Calculated properties

formula & space group & case & theory & result \\
\hline
Ti2Ga2N & P-3m1 & - & r²SCAN & ρ 5.93 g/cm^3; energy above the lowest-energy combination of other phases 46 meV atom⁻¹; cohesion energy 5.01 eV atom⁻¹; density of states at the Fermi energy 0.34 per eV per atom \\
tetragonal TaPd₉In₂ & P4/mmm, #123 & neutral vacancy on the tantalum sublattice (V_Ta), Ta-rich & r²SCAN & unrelaxed E_form 3.85 eV; net moment change 0.0 μB \\
orthorhombic Bi₄O₄Se₃ & Amm2, #38 & - & r²SCAN & powder d_eff 19.2 pm/V; largest nonlinear optical coefficient d with fundamental and second harmonic polarised in the same direction 34.5 pm/V; Miller δ 0.019 pm/V \\
monoclinic SrIn₂Cl₄ & C2/m, #12 & - & r2SCAN+rVV10 shifted to the HSE06 gap & direct optical absorption onset E_onset at 1 μm⁻¹ 3.74 eV; computed optical absorption onset relative to Eg 0.42 eV; direct optical absorption onset E_onset at 10 μm⁻¹ 4.17 eV; α_direct at λ = 589 nm 0.00 per μm; photovoltaic efficiency limit of a 0.5 μm film from direct optical transitions 0.5 % \\
tetragonal MgHgZn₂S₄ & I4̄2m, #121 & - & r²SCAN & total (electronic + ionic) dielectric constant 10 \\
Ir & R-3m & - & r²SCAN & density of states at the Fermi level 0.82 per eV per atom \\
rhombohedral HgIn & R3̄m, #166 & - & r2SCAN+rVV10 & modulus of rigidity (G) 8 GPa; E-modulus 24 GPa \\
tetragonal Na₂SrP₄O₁₂ & P4/nbm, #125 & - & r²SCAN & energy separation between the two highest valence bands 0.07 eV \\